DFT results

Ac2CrH6 in Fm-3m by r2SCAN meta-GGA => net moment per formula unit 0.00 μB